Computed values

Ti3Ru [Immm], (100) surface, 9.2 Å film by HSEsol (remark: doubtful: it includes the strain energy of another functional's geometry) -> surface energy 2.72 J/m2
AgMnCr4S8 [F-43m] by DFT (r2SCAN) -> colour CIELAB (L*) 63, colour CIELAB (a*) 0.00, colour CIELAB (b*) 0.00, colour CIELAB (C*) 0.00
rhombohedral LaCuF$_6$ [R$\bar{3}$m, #166] by DFT (r2SCAN) -> quadrupole coupling size (Cu) 0.741 MHz, highest NQR line (Cu) 0.370 MHz, field gradient Vzz (F) 11.8 ×10²¹ V/m², field gradient's asymmetry (F) 0.70
Sn2Pb3Si3 [Amm2] by DFT (r2SCAN) -> density of states within about 0.2 eV of the Fermi level 0.119 states/eV per atom
orthorhombic La$_6$Cu$_5$Al [Cmmm, #65] by DFT (r2SCAN) -> absorption of a small sphere in water (400 to 700 nm) 20 μm²/μm³, absorption of a small sphere in water (700 to 1350 nm) 6.1 μm²/μm³
triclinic Cu$_2$V$_3$(P$_5$TeO$_{20}$)(PO$_4$) [P1, #1] by r2SCAN+U -> shear modulus 52.0 GPa, Young's modulus 132 GPa, Poisson ratio 0.27, density 3.75 g/cm³, hydrostatic bulk modulus 86.4 GPa, universal anisotropy index 0.54
orthorhombic La$_2$Mg$_4$PdCu [Amm2, #38] by DFT (r2SCAN) -> field gradient Vzz (Pd) 14.5 ×10²¹ V/m², field gradient's asymmetry (Pd) 0.36, quadrupole coupling size (Pd) 231 MHz, highest NQR line (Pd) 67.6 MHz, field gradient Vzz (Cu) 5.86 ×10²¹ V/m², field gradient's asymmetry (Cu) 0.23
Mg3Nb2O8 [C2/m] by hybrid DFT (HSE06) -> computed band gap 5.93 eV
ZrTaCr4 [F-43m] by DFT (r2SCAN) -> unscreened plasma energy of free electrons 4.43 eV, lowest plasmon 10.51 eV, sunlight absorbed by an opaque piece 38 %, daylight through a 10 nm film 9 %, mean interband ε2 from 800 to 2500 nm 31
CuMnRhO6 [P-31c] by DFT (r2SCAN) -> volume 9.7 Å³/atom
orthorhombic K$_3$La(BO$_3$)$_2$ [Pnnm, #58] by DFT (r2SCAN) -> energy above hull 0.0 meV/atom, cohesive energy 5.65 eV/atom, density 3.24 g/cm³
orthorhombic Tl$_2$InAlS$_4$ [Pmn2$_1$, #31] by r2SCAN+rVV10 -> energy above hull 68 meV/atom, cohesive energy 3.74 eV/atom, density 5.07 g/cm³, formation energy with spin-orbit coupling -0.777 eV/atom
orthorhombic EuMg$_2$Ag [Cmcm, #63] by PBEsol+U -> net magnetic moment 1.82 μB/atom
tetragonal TiNbFe$_4$Sn$_2$ [P4/mmm, #123], double counting: fixed, bands: r2scan, kelvin: 600 by r2SCAN+DMFT at 600 K with a fixed double counting -> magnetic ions' share of the states at the poorer edge of the gap by DMFT, taken as 0 if there is no gap or a wide band sets it 0.00 %
monoclinic FeTi$_5$N$_6$ [C2/m, #12] by DFT (r2SCAN) -> nearest neighbours (Ti–N) 2.09 Å, nearest neighbours (Fe–N) 2.15 Å
cubic Zr$_6$Pd$_{16}$Ga$_7$ (210) surface [Fm$\bar{3}$m, #225] by DFT (r2SCAN) -> surface energy 1.70 J/m2